With PET-MAD-S 1.6 (machine-learned potential), we obtain for NbScLi4N4 (P2/m) a cell volume (Z = 1) of 94.92 Å³. Calculations on ZnHgSSe (R3m) with PET-OMAD-S (machine-learned potential) yield a cell volume (hexagonal axes) of 1140 Å³ and a number of formula units Z of 12. With r²SCAN, we obtain for ScBa2S4 (I4/mmm) a cell volume of 387.1 Å³ and a number of formula units Z of 2. With GGA-PBE, we obtain for GeSnSiN4 (Cm) a cell volume (Z = 4) of 300.9 Å³ and a volume per atom of 10.75 Å³. With r²SCAN, we obtain for YKP2S7 (P21/c) a cell volume of 1073 Å³ and a number of formula units Z of 4. With r²SCAN+rVV10, we obtain for Bi2Pb4O (I4/mmm) a cell volume (14 atoms) of 404.2 Å³ and a volume per atom of 28.87 Å³. Calculations on In2Sc3YP6 (C2/m) with MACE-MPA-0 (machine-learned potential) yield a cell volume (24 atoms) of 493.1 Å³. With r²SCAN, we obtain for KRbAg2O4 (Amm2) a cell volume of 320.2 Å³ and a number of formula units Z of 2. Calculations on SnTaZrSe6 (P3m1) with HSE06+D3(BJ) yield a cell volume of 204.9 Å³, a number of formula units Z of 1 and a volume per atom of 22.77 Å³. Calculations on NaSc6N2 (P-3m1) with r²SCAN yield a cell volume (27 atoms) of 523.8 Å³. Calculations on La2Te3Cl (P21/c) with r²SCAN yield a cell volume of 737.8 Å³, a number of atoms in the cell of 24 and a volume per atom of 30.74 Å³. Calculations on V3MgO4F4 (Pm) with r²SCAN+U yield a cell volume (Z = 1) of 139.7 Å³. Calculations on Ga5ZnSc (P4/mmm) with GGA-PBEsol yield a cell volume of 121.5 Å³ and a number of formula units Z of 1. Calculations on NiMnSbSe (P3m1) with r²SCAN+rVV10 yield a cell volume (4 atoms) of 72.88 Å³ and a volume per atom of 18.22 Å³. Calculations on Sc2GeTe4 (I-4m2) with r²SCAN yield a cell volume of 409.2 Å³ and a number of formula units Z of 2. With GGA-PBE, we obtain for Co4Ba2P3As (Amm2) a cell volume (20 atoms) of 367.8 Å³. With r²SCAN, we obtain for Li3BAs2Se8 (I-4) a cell volume of 656.3 Å³ and a number of formula units Z of 2. Calculations on VInPb2O6 (P4/mmm) with GGA-PBEsol yield a cell volume of 129.1 Å³, a number of formula units Z of 1 and a volume per atom of 12.91 Å³. With r²SCAN+rVV10, we obtain for Ta6IrNi11Te12 (Cm) a cell volume (60 atoms) of 1196 Å³. With GGA-PBEsol, we obtain for BiLiBaTe3 (P21/m) a cell volume of 401.4 Å³ and a number of formula units Z of 2. Calculations on Li2O (Fm-3m) with PBEsol+D3(BJ) yield a cell volume of 94.08 Å³, a number of atoms in the cell of 12 and a volume per atom of 7.840 Å³. Calculations on BiKN2 (Fd-3m) with r²SCAN+rVV10 yield a cell volume (Z = 8) of 843.4 Å³. With r²SCAN, we obtain for RhCo4 (I4/m) a cell volume (10 atoms) of 117.1 Å³. Calculations on Ti2TaMoC3 (P-1) with PET-MAD-S 1.6 (machine-learned potential) yield a cell volume of 165.3 Å³ and a number of formula units Z of 2. With HSE, we obtain for Na2RbP (Pmmn) a cell volume of 239.6 Å³ and a number of atoms in the cell of 8. Calculations on TlMnP (P4/nmm) with r²SCAN+rVV10 yield a cell volume (Z = 2) of 131.9 Å³. With HSE, we obtain for GaAlAg2S2Te2 (C2) a cell volume of 414.5 Å³, a number of formula units Z of 2 and a volume per atom of 25.91 Å³. Calculations on CuAgBa2 (P21/m) with r²SCAN yield a cell volume (8 atoms) of 277.5 Å³. With r²SCAN+rVV10, we obtain for PbHoCuSe3 (Pnma) a cell volume (24 atoms) of 566.4 Å³. Calculations on GaHg2CuSe4 (I-4) with AM05 yield a cell volume (Z = 2) of 411.1 Å³. With r²SCAN+rVV10, we obtain for Ge2W5As2Te10 (P3m1) a cell volume (19 atoms) of 486.0 Å³ and a volume per atom of 25.58 Å³. With r²SCAN+U, we obtain for Ni2O3 (P21/m) a cell volume of 101.1 Å³ and a number of formula units Z of 2.